α-(UO₂)₂(C₂O₄)(OH)₂·2H₂O / r2SCAN+rVV10 / constant-volume heat capacity (Cv, 50 K): 68 J/(mol K) / constant-volume heat capacity (Cv, 100 K): 150 J/(mol K) / constant-volume heat capacity (Cv, 200 K): 251 J/(mol K) / constant-volume heat capacity (Cv, 298 K): 317 J/(mol K) / constant-volume heat capacity (Cv, 600 K): 420 J/(mol K) / constant-volume heat capacity (Cv, 1000 K): 473 J/(mol K)
ZrRuRhGa [#216] / PBEsol+DMFT / Sommerfeld constant: 0.800 mJ/(mol K²)
HfZr4 [Imma] / r2SCAN meta-GGA / energy above the hull (EAH): 56 meV atom⁻¹ / crystal binding energy relative to isolated atoms: 5.79 eV per atom / density of states at the Fermi level: 1.05 per eV per atom / Sommerfeld constant without mass enhancement: 12.30 mJ/(mol K²) / D_calc: 7.84 g/cm³ / ΔE_f with SOC: 0.036 eV per atom
Ir₂GeSi [#14] / r2SCAN meta-GGA / energy above the hull (EAH): 0.0 meV atom⁻¹ / crystal binding energy relative to isolated atoms: 6.25 eV per atom / density of states at the Fermi level: 0.40 per eV per atom / Sommerfeld constant without mass enhancement: 3.72 mJ/(mol K²) / D_calc: 13.56 g/cm³ / ΔE_f with SOC: -0.528 eV per atom
ZrCu7Al5 [Imm2] / r2SCAN meta-GGA / energy above the hull (EAH): 9 meV atom⁻¹ / crystal binding energy relative to isolated atoms: 4.24 eV per atom / density of states at the Fermi level: 0.26 per eV per atom / Sommerfeld constant without mass enhancement: 7.9 mJ/(mol K²) / D_calc: 6.33 g/cm³
Ba₃Ir₄Ga₄ [#217] / r2SCAN meta-GGA / energy above the hull (EAH): 54 meV atom⁻¹ / crystal binding energy relative to isolated atoms: 4.73 eV per atom / density of states at the Fermi level: 0.82 per eV per atom / Sommerfeld constant without mass enhancement: 21.2 mJ/(mol K²) / D_calc: 9.86 g/cm³ / ΔE_f with SOC: -0.545 eV per atom
VGe [#198], lattice parameters set to RuGe values / PBEsol+DMFT / Sommerfeld constant: 3.220 mJ/(mol K²)
MgZrN₂ [#166] / r2SCAN meta-GGA / α_V/3 (300 K): 8.979 ×10⁻⁶ K⁻¹ / heat-capacity-weighted average of the mode Grüneisen parameters at room temperature: 1.854 / constant-pressure heat capacity at room temperature: 77.20 J/(mol K) / entropy at 298.15 K: 66.56 J/(mol K)